## AgSnBr3 in P21/m
r2SCAN+rVV10 results
Ag 4d PDOS per atom integrated over occupied states: 9.9
occupied Ag 4d band centre relative to the VBM: -2.25 eV
Sn 5s PDOS per atom integrated over occupied states: 1.9
occupied Sn 5s band centre relative to the VBM: -5.12 eV
Sn 5p PDOS per atom integrated over occupied states: 1.5
Br 4p PDOS per atom integrated over occupied states: 5.4

## BaMgTe2 in Pnma, orthorhombic
r2SCAN+rVV10 results
phonon cut-off frequency ν_max: 290 cm⁻¹
ω_LO,max at Γ: 290 cm⁻¹
mean vibrational frequency: 109 cm⁻¹
Θ_D from the first moment of the phonon DOS: 210 K
max. phononic bandgap width: 40 cm⁻¹
phonon zero-point energy E_ZP: 20.3 meV per atom

## Ni5IrZn4 in P4/mmm
r²SCAN results
real part ε_1 of the complex permittivity for 633 nm light: -9.5
ε″(633 nm): 20

## Li2CaIrCl8 in P-1, triclinic
r2SCAN+rVV10 results
net spin moment: 0.0 Bohr magnetons per atom